Computed values

- YVO$_4$ (space group I4$_1$/amd, no. 141), gap: G0W0: the Bethe-Salpeter equation (on r²SCAN's bands, from G0W0's gap) calculated photon energy of the first bright exciton (counted from G0W0's gap) 4.23 eV